First-principles data

1. LiCl [P63mc]: r2SCAN stabilisation energy of the self-trapped hole relative to the delocalised hole 1.10 eV, energy of the self-trapped hole level above the valence band maximum 3.11 eV
2. PbSb2F12 [Pa-3]: r2SCAN+rVV10 stabilisation energy of the self-trapped hole relative to the delocalised hole 1.55 eV, energy of the self-trapped hole level above the valence band maximum 4.44 eV
3. rhombohedral sodium tin tribromide [No. 148]: r2SCAN+rVV10 stabilisation energy of the self-trapped hole relative to the delocalised hole 0.73 eV, energy of the self-trapped hole level above the valence band maximum 1.77 eV
4. rhombohedral Li₄Ca₃O₅ [No. 166]: r2SCAN stabilisation energy of the self-trapped hole relative to the delocalised hole 0.43 eV, energy of the self-trapped hole level above the valence band maximum 1.47 eV